Simulation summary

CdAlSbS (space group R3m) was studied in r2SCAN, where its unit-cell volume (hexagonal axes) equals 328.1 Å³ and its number of atoms in the cell equals 12.

Sc4HfN5 (space group Immm) was studied in PET-OMAD-S (machine-learned potential), where its unit cell volume equals 223.0 Å³ and its number of formula units Z equals 2.

Within r2SCAN, Ga3Ir2 (space group P-3m1, #164) is found to have a cell volume of 78.67 Å³ and a number of atoms in the cell of 5.

Within PBEsol, Ru7Rh2Ni (space group P3m1) is found to have a unit cell volume (10 atoms) of 131.2 Å³.

Within r2SCAN, Lu4SrBa2O9 (space group R32, #155) is found to have a unit-cell volume (hexagonal axes, 48 atoms) of 768.1 Å³.

Within r2SCAN, Zr5N2 (space group R-3m) is found to have a unit-cell volume (hexagonal axes, Z = 3) of 366.0 Å³ and a volume per atom of 17.43 Å³.

CuUBa2O6 (space group Fm-3m, #225) was studied in PBEsol, where its cell volume equals 573.6 Å³ and its number of atoms in the cell equals 40.

ZnRh2Ge (space group Fm-3m, #225) was studied in r2SCAN, where its unit cell volume (Z = 4) equals 215.4 Å³.

TiZnCuO4 (space group Imma, #74) was studied in r²SCAN+U, where its cell volume V equals 301.8 Å³ and its number of atoms in the cell equals 28.

W8InCu4Bi3O32 (space group P-1, #2) was studied in r2SCAN, where its unit-cell volume (48 atoms) equals 622.1 Å³.

Within PBEsol, ordered PuIn0.5Ga0.5 (space group P4/mmm, #123) is found to have a unit cell volume of 87.33 Å³ and a number of atoms in the cell of 4.

AlInSb2 (space group P-4m2, #115) was studied in PBE, where its unit cell volume equals 132.5 Å³ and its number of formula units Z equals 1.

Within PBEsol+D3, zinc-blende mercury selenide (space group F-43m, #216) is found to have a conventional cell volume of 223.8 Å³, a number of formula units Z of 4 and a volume per atom of 27.97 Å³.

Within r²SCAN+rVV10, ZnCdAgTe3 (space group P-3m1, #164) is found to have a unit-cell volume of 359.0 Å³ and a number of atoms in the cell of 12.

Cd23Th6 (space group Fm-3m, #225) was studied in r2SCAN, where its unit cell volume equals 2755 Å³, its number of atoms in the cell equals 116 and its volume per atom equals 23.75 Å³.

ZnHgCd3Se5 (space group Cm, #8) was studied in PBEsol, where its volume of the unit cell equals 540.0 Å³ and its number of formula units Z equals 2.

ZnNaAs (space group P4/nmm, #129) was studied in PBEsol, where its cell volume V (6 atoms) equals 119.8 Å³ and its volume per atom equals 19.96 Å³.

Within r²SCAN+D3(BJ), BiCl5 (space group P63/mmc) is found to have a volume of the conventional unit cell of 381.3 Å³ and a number of atoms in the cell of 12.

1T-chromium disulfide was studied in rVV10, where its volume of the conventional unit cell equals 53.07 Å³, its number of atoms in the cell equals 3 and its volume per atom equals 17.69 Å³.

InBiS3 (space group P21/m, #11) was studied in r2SCAN, where its volume of the unit cell (Z = 2) equals 257.7 Å³.

Cu5Co4 (space group I4/mmm, #139) was studied in MACE-MPA-0 (machine-learned potential), where its unit cell volume (Z = 2) equals 206.9 Å³ and its volume per atom equals 11.49 Å³.

TiZrSi2 (space group Amm2, #38) was studied in HSE06, where its volume of the conventional unit cell equals 128.9 Å³ and its number of formula units Z equals 2.

Within PET-MAD-S 1.6 (machine-learned potential), silicon (Si) (space group C2/m, #12) is found to have a cell volume of 336.4 Å³ and a number of atoms in the cell of 16.

GaIn2ScO6 (space group R3, #146) was studied in r²SCAN+D3(BJ), where its unit-cell volume (hexagonal axes) equals 347.1 Å³ and its number of formula units Z equals 3.

NiTaSrAs2 (space group I-4m2, #119) was studied in r2SCAN, where its unit cell volume equals 207.0 Å³ and its number of formula units Z equals 2.

TiTa3 (space group P4/nmm) was studied in PET-MAD-S 1.6 (machine-learned potential), where its conventional cell volume (Z = 2) equals 143.1 Å³.

Within r2SCAN, Al36RhTi36Zr35 (space group R-3m, #166) is found to have a volume of the unit cell (hexagonal axes) of 5965 Å³ and a number of formula units Z of 3.

B2NSb (space group R3m) was studied in SevenNet-0 (machine-learned potential) (remark: doubtful: it relaxed to a cell whose proportions differ from the given one's by over 8%), where its volume of the conventional unit cell (hexagonal axes, 12 atoms) equals 136.8 Å³.

Within PBE, beta-B2HfO5 is found to have a conventional cell volume of 276.9 Å³ and a number of formula units Z of 4.

Within r2SCAN, CuLiClBr (space group P3m1, #156) is found to have a unit-cell volume (4 atoms) of 86.05 Å³.

Within PET-MAD-S 1.6 (machine-learned potential), AuSr2 (space group I4/mcm, #140) is found to have a cell volume V of 430.3 Å³ and a number of atoms in the cell of 12.

Fe8BeCu3O16 (space group C2, #5) was studied in r²SCAN+U, where its unit cell volume equals 579.0 Å³ and its number of formula units Z equals 2.